First-principles data

[r2SCAN+rVV10 with HSE06 band edges] Ar (110) deposited on Cu2SnS3 (010): valence offset (film less substrate) = -5.58 eV, conduction offset (film less substrate) = 4.23 eV
[r2SCAN+rVV10 with HSE06 band edges] cubic ZnS (110) deposited on CaTiO3 (100): valence offset (film less substrate) = 2.34 eV, conduction offset (film less substrate) = 1.82 eV